{"compound": "VSb3(PO4)6", "space_group": "P1, no. 1", "method": "r2SCAN+U", "VB1–VB2 splitting in the spin channel of the VBM [eV]": 0.00, "energy offset to the valence-band maximum of the other spin channel [eV]": 2.17}
{"compound": "Cs2TlCrI6", "space_group": "Fm-3m", "method": "r2SCAN+U+rVV10", "VB1–VB2 splitting in the spin channel of the VBM [eV]": 0.00}
{"compound": "K2SrFeO4", "space_group": "I-4, no. 82", "method": "r2SCAN+U", "VB1–VB2 splitting in the spin channel of the VBM [eV]": 0.00}
{"compound": "SrEuBr2F2", "space_group": "P4mm, no. 99", "method": "r2SCAN+rVV10", "VB1–VB2 splitting in the spin channel of the VBM [eV]": 0.00}
{"compound": "TlCoHfS3", "space_group": "P21/m, no. 11", "method": "r2SCAN", "VB1–VB2 splitting in the spin channel of the VBM [eV]": 0.00}
{"compound": "Na2GdYO4", "space_group": "I-4m2, no. 119", "method": "r2SCAN", "VB1–VB2 splitting in the spin channel of the VBM [eV]": 0.00}
{"compound": "K2Np3SnS8", "space_group": "R3m, no. 160", "method": "r2SCAN+rVV10", "VB1–VB2 splitting in the spin channel of the VBM [eV]": 0.04}
{"compound": "BaSrMnTe3", "space_group": "Pnma, no. 62", "method": "r2SCAN+rVV10", "VB1–VB2 splitting in the spin channel of the VBM [eV]": 0.00}
{"compound": "Li3GdSb2", "space_group": "P-3m1, no. 164", "method": "r2SCAN", "VB1–VB2 splitting in the spin channel of the VBM [eV]": 0.18}
{"compound": "Sr2Ru3O8", "space_group": "C2/m, no. 12", "method": "r2SCAN", "VB1–VB2 splitting in the spin channel of the VBM [eV]": 0.00}
{"compound": "Na2CuAlF7", "space_group": "Imma, no. 74", "method": "r2SCAN", "VB1–VB2 splitting in the spin channel of the VBM [eV]": 0.07}
{"compound": "RbTiF4", "space_group": "Cmcm", "method": "r2SCAN+U", "VB1–VB2 splitting in the spin channel of the VBM [eV]": 0.00}
{"compound": "Mn2TiS4", "space_group": "C2/m, no. 12", "method": "r2SCAN", "VB1–VB2 splitting in the spin channel of the VBM [eV]": 0.10}
{"compound": "Cs2LiCrI6", "space_group": "P-3m1, no. 164", "method": "r2SCAN+U+rVV10", "VB1–VB2 splitting in the spin channel of the VBM [eV]": 0.13}
{"compound": "LaPuH2Cl4", "space_group": "P-6m2, no. 187", "method": "r2SCAN+rVV10", "VB1–VB2 splitting in the spin channel of the VBM [eV]": 0.00}
{"compound": "RbZnVCl6", "space_group": "C2, no. 5", "method": "r2SCAN+U+rVV10", "VB1–VB2 splitting in the spin channel of the VBM [eV]": 0.04}
{"compound": "MnAl2SeS3", "space_group": "P1, no. 1", "method": "r2SCAN", "VB1–VB2 splitting in the spin channel of the VBM [eV]": 0.17}
{"compound": "SrEuF4", "space_group": "P4/mmm, no. 123", "method": "r2SCAN", "VB1–VB2 splitting in the spin channel of the VBM [eV]": 0.04}
{"compound": "Mg30MnVO32", "space_group": "P4/mmm", "method": "r2SCAN+U", "VB1–VB2 splitting in the spin channel of the VBM [eV]": 0.00, "energy offset to the valence-band maximum of the other spin channel [eV]": 1.15}
{"compound": "Na2MnF5", "space_group": "P21/c", "method": "r2SCAN+U", "VB1–VB2 splitting in the spin channel of the VBM [eV]": 0.02}
{"compound": "VSF3", "space_group": "P21/c, no. 14", "method": "r2SCAN+U", "VB1–VB2 splitting in the spin channel of the VBM [eV]": 0.00}
{"compound": "BaMn8O16", "space_group": "P2/c, no. 13", "method": "r2SCAN+U", "VB1–VB2 splitting in the spin channel of the VBM [eV]": 0.00}
{"compound": "Na2NpSnS4", "space_group": "P2/m, no. 10", "method": "r2SCAN", "VB1–VB2 splitting in the spin channel of the VBM [eV]": 0.28}
{"compound": "MgMn4O8", "space_group": "R-3m, no. 166", "method": "r2SCAN+U", "VB1–VB2 splitting in the spin channel of the VBM [eV]": 0.49}